According to r2SCAN+rVV10, orthorhombic TlF₃(010) covered by TiO₂(100) (P4₂/mnm) has a W_sep of 1.29 J m-2, a minimum interfacial distance of 2.07 Å and an interface dipole Δ of -0.295 eV.

At the r2SCAN+rVV10 level, P63/mmc Cr2AlC(0001) on Fd-3m LiGa(111) shows a W_sep of 2.78 J m-2, a minimum interfacial distance of 2.55 Å and a contact potential difference Φ(Cr₂AlC) − Φ(LiGa) of 1.56 eV.

At the r2SCAN+rVV10 level, trigonal SnS₂(0001) covered by rhombohedral RbNdS₂(0001) shows a W_sep of 0.283 J m-2, a minimum interfacial distance of 3.29 Å and an interface dipole Δ of -3.02 eV.

According to r2SCAN+rVV10, tetragonal CuInS₂(101) covered by orthorhombic FeSe₂(101) has a W_sep of 0.497 J m-2, a minimum interfacial distance of 2.26 Å and an interface dipole Δ of -0.369 eV.

At the r2SCAN+rVV10 level, Fm-3m ZrO2(111) on Cmcm CaSO4(100) shows a W_sep of 0.86 J m-2, a minimum interfacial distance of 2.18 Å and an interface dipole Δ of -0.06 eV.

At the r2SCAN+rVV10 level, tetragonal InGaAs₂(112) [zincblende (110)] covered by trigonal Sc₂C(0001) (remark: this method failed a lab check: work of separation) shows a W_sep of 2.49 J m-2.

At the r2SCAN+rVV10 level, Fm-3m Ir(111) on C2/m TaSb2(10-1) shows a W_sep of 2.43 J m-2, a minimum interfacial distance of 2.50 Å and a contact potential difference Φ(Ir) − Φ(TaSb₂) of 0.739 eV.

At the r2SCAN+rVV10 level, tetragonal CuInSe₂(101) covered by cubic BaO(100), coincidence cell 2 shows a W_sep of 0.560 J m-2, a minimum interfacial distance of 1.79 Å and an interface dipole Δ of -1.81 eV.

According to r2SCAN+rVV10, cubic Ir(111) covered by hexagonal Ti₂GaC(0001) has a W_sep of 6.29 J m-2, a minimum interfacial distance of 2.45 Å and a contact potential difference Φ(Ti₂GaC) − Φ(Ir) of -0.868 eV.

At the r2SCAN+rVV10 level, cubic SiGe(110) covered by rhombohedral NaYS₂(10-14) shows a W_sep of 0.687 J m-2, a minimum interfacial distance of 2.32 Å and an interface dipole Δ of -1.91 eV.

According to r2SCAN+rVV10, Fm-3m Pt(100) on Fm-3m Fe3Si(110), fit 3 has a W_sep of 5.23 J m-2, a minimum interfacial distance of 2.45 Å and a contact potential difference Φ(Pt) − Φ(Fe₃Si) of 1.03 eV.

At the r2SCAN+rVV10 level, hexagonal AlN(0001)A covered by cubic CoSi₂(111), coincidence cell 3 (remark: this method failed a lab check: work of separation) shows a W_sep of 3.28 J m-2.

At the r2SCAN+rVV10 level, Bi(0001) on Ta2O5(100) (B-type pentoxide structure) (remark: this method failed a lab check: a work of adhesion's change between two substrates) shows a W_sep of 0.330 J m-2, a min(W_sep, 2γ_metal) of 0.331 J m-2 and a contact angle θ of 86.4 degrees.

According to r2SCAN+rVV10, hexagonal MoTe₂(0001) covered by cubic TaC(100) (remark: this method failed a lab check: work of separation) has a W_sep of 0.82 J m-2.

At the r2SCAN+rVV10 level, monoclinic Cu₂SiSe₃(010) covered by cubic Nb(110) (remark: this method failed a lab check: work of separation) shows a W_sep of 2.98 J m-2.

According to r2SCAN+rVV10, R-3m Bi2Te2S(0001) on R-3m MgAl2Se4(0001) has a W_sep of 0.20 J m-2, a minimum interfacial distance of 3.73 Å and an interface dipole Δ of 0.08 eV.

According to r2SCAN+rVV10, hexagonal WC(10-10) covered by cubic Co₂FeSi(111), coincidence cell 4 has a W_sep of 5.08 J m-2, a minimum interfacial distance of 1.88 Å and a contact potential difference Φ(Co₂FeSi) − Φ(WC) of -0.847 eV.

According to r2SCAN+rVV10, Pbca ZnAs(100) on Pnna GeAsSe(001) has a W_sep of 0.29 J m-2, a minimum interfacial distance of 3.16 Å and an interface dipole Δ of 0.10 eV.

According to r2SCAN+rVV10, cubic Ar(111) covered by trigonal Ta₂C(0001) (remark: this method failed a lab check: work of separation) has a W_sep of 0.148 J m-2.

According to r2SCAN+rVV10, tetragonal CuGaSe₂(110) covered by tetragonal AlGaAs₂(112) [zincblende (110)], coincidence cell 2 has a W_sep of 1.44 J m-2, a minimum interfacial distance of 2.33 Å and an interface dipole Δ of -0.0583 eV.

At the r2SCAN+rVV10 level, Bi(0001) on LaInO3(001) (orthorhombic perovskite structure) (remark: this method failed a lab check: a work of adhesion's change between two substrates) shows a W_sep of 0.46 J m-2, a min(W_sep, 2γ_metal) of 0.46 J m-2 and a contact angle θ of 62 degrees.

According to r2SCAN+rVV10, TiSi₂(021) (Cmcm) covered by trigonal HfTe₂(0001) has a W_sep of 0.37 J m-2, a minimum interfacial distance of 2.93 Å and a contact potential difference Φ(HfTe₂) − Φ(TiSi₂) of -0.07 eV.

At the r2SCAN+rVV10 level, Fm-3m ThSe(100) on Pnma ScAlO3(100) (remark: this method failed a lab check: work of separation) shows a W_sep of 1.18 J m-2.

According to r2SCAN+rVV10, orthorhombic CaCl₂(100) covered by rhombohedral Sr₃P₂O₈(01-15) has a W_sep of 0.726 J m-2, a minimum interfacial distance of 2.23 Å and an interface dipole Δ of -1.28 eV.